DFT results

Calculations on NbTaCN in P3m1 with PET-MAD-S 1.6 (machine-learned potential) yield a volume of the conventional unit cell of 43.60 Å³, a number of formula units Z of 1 and a volume per atom of 10.90 Å³.
With PBE, we obtain for RhSi in P21/c a volume of the conventional unit cell of 107.5 Å³ and a number of formula units Z of 4.